[r²SCAN] Ba-Ag-Au-Zn compound Ba2AgAu3Zn4 (P-4m2, No. 115): number of electrons in occupied 3d states per Zn atom = 10, occupied Zn 3d band center relative to the Fermi level = -7.51 eV
[r²SCAN+rVV10] chalcopyrite As2BeSn (213) (remark: may be polar): surface energy = 1.10 J/m^2
[r²SCAN] Sc-Mg-Hf compound ScMgHf2 (P4mm, No. 99): Mg NQCC (absolute value) = 2.94 MHz, highest Mg NQR frequency = 0.882 MHz
[r²SCAN+rVV10] BiSb2Se4 (Cmcm): N(EF) with SOC = 0.43 per eV per atom
[r²SCAN with HSE06 band edges] Heusler Ru2SnTi, Sb dopant on a Sn site (remark: further charges may be stable): E(+/0) - E_VBM = 0.67 eV, E_CBM - E(+/0) = 0.00 eV
[r²SCAN] La-Ir-Cu compound La2Ir2Cu (Immm, No. 71): ħω_p = 3.99 eV, √⟨v_F²⟩ = 4.84 ×10⁵ m/s, ρ0 × λ = 16.2 ×10⁻¹⁶ Ω m², min. plasma freq. = 3.41 eV, max. plasma freq. = 4.71 eV, ρλ product along the best axis = 12.0 ×10⁻¹⁶ Ω m²
[r²SCAN+rVV10] α-Ta(111) with a CsCl-type NdHg(111) overlayer, lattice match 2: work of separation W_sep = 2.92 J/m^2, shortest film–substrate distance = 2.92 Å, V_CPD = -1.28 eV
[HSE06 with spin–orbit coupling] BaTe2 (barium ditelluride) (I4/mcm, No. 140), n-type carriers: thermoelectric power at 300 K and a carrier density of 1e+18 cm⁻³ = -555 μV/K, thermoelectric power at 300 K and a carrier density of 1e+19 cm⁻³ = -358 μV/K, thermoelectric power at 300 K and a carrier density of 1e+20 cm⁻³ = -179 μV/K, thermoelectric power at 300 K and a carrier density of 1e+21 cm⁻³ = -75 μV/K
[r²SCAN with HSE06 band edges] indium gallium oxide (In3GaO6) (Ia-3, No. 206), vacant O site (remark: further charges may be stable): unpaired-spin count for q = +2 = 0.00, unpaired-spin count for q = +1 = 1, unpaired-spin count for q = 0 = 0.00
[r²SCAN with spin–orbit coupling] Ti-Co-Ir compound Ti3CoIr2 (P4/mmm, No. 123): spin magnetisation = 0.11 T
[r²SCAN+rVV10] Ag2CdGeSeTe3 (Cm, No. 8): formation enthalpy = -0.20 eV per atom
[r²SCAN with spin–orbit coupling] calcium yttrium nitride (Ca3Y3N5) (P-1, No. 2): valence-band spin splitting Δv = 0.00 meV, valence-band spin-splitting strength αv = 0.00 eV Å, conduction band spin-splitting energy = 0.00 meV, conduction-band spin-splitting constant α = 0.00 eV Å
[r²SCAN with HSE06 band edges] LiBO2 (I-42d), Ge on B's site (remark: further charges may be stable): unpaired-spin count for q = +1 = 0.00, unpaired-spin count for q = -1 = 0.00, unpaired-spin count for q = -2 = 1, unpaired-spin count for q = -3 = 0.00
[HSE06 with spin–orbit coupling] PtSnSe (Pca21): intrinsic Seebeck coefficient along the a axis at 600 K = -340 μV/K, intrinsic Seebeck coefficient along the a axis at 900 K = -222 μV/K, intrinsic Sbb(600 K) = 92 μV/K, intrinsic Sbb(900 K) = 75 μV/K, intrinsic c-axis thermopower at 600 K = -373 μV/K, intrinsic c-axis thermopower at 900 K = -244 μV/K
[r²SCAN] O11P4Sn (P21/c, No. 14): energy above the convex hull = 44 meV atom⁻¹, cohesive energy per atom = 5.10 eV per atom, theoretical density = 2.81 g/cc, formation energy per atom including spin-orbit coupling = -2.094 eV per atom
[r²SCAN+rVV10] Se3SiTl2 (P-1, No. 2): formation enthalpy = -0.55 eV per atom
[r²SCAN] Y-Mn-Au compound Y3MnAu5 (R-3, No. 148): C15 = 0.7 GPa
[M06-SX] BPSi2 (I-42d, No. 122), 8 GPa: calculated minimum vertical band gap = 0.777 eV
[r²SCAN on a learned potential's paths] PtGe2 (platinum digermanide) (Pnnm, No. 58), Ge_i migration, path: the easiest: Em = 0.25 eV
[r²SCAN] Cr-Mn-Co-Ga compound CrMnCoGa (F-43m, No. 216): number of electrons in occupied 4s states per Ga atom = 1.3, occupied Ga 4s band center relative to the Fermi level = -7.26 eV, number of electrons in occupied 4p states per Ga atom = 2.8, occupied Ga 4p band center relative to the Fermi level = -3.39 eV
[r²SCAN+U+rVV10 shifted to the HSE06 gap] Br5ClRb2W (Fmm2, No. 42): real part of the refractive index for E ∥ a at 589 nm = 2.48, refractive index n along [010] at λ = 589 nm = 2.04, index of refraction along c at a wavelength of 589 nm = 2.30
[r²SCAN+rVV10] yttrium arsenide (Y2As) (Cmcm, No. 63): optical absorption per unit volume of a small spherical particle in water between 400 and 700 nm = 18 μm²/μm³, optical absorption per unit volume of a small spherical particle in water between 700 and 1350 nm = 8.7 μm²/μm³
[HSE06 with spin–orbit coupling] calcium iridium silicide (Ca2Ir2Si) (C2/c, No. 15): relaxation-time-normalized conductivity at 300 K (undoped, third-highest principal value) = 43 ×10¹⁸ per Ω m s, relaxation-time-normalized conductivity at 600 K (undoped, third-highest principal value) = 42 ×10¹⁸ per Ω m s, relaxation-time-normalized conductivity at 900 K (undoped, third-highest principal value) = 41 ×10¹⁸ per Ω m s
[r²SCAN] Th-Al compound Th3Al2 (P4/mbm, No. 127): C11 = 115 GPa, C12 = 60.0 GPa, C13 = 48.7 GPa, C33 = 74.1 GPa, C44 = 51.0 GPa, C66 = 41.3 GPa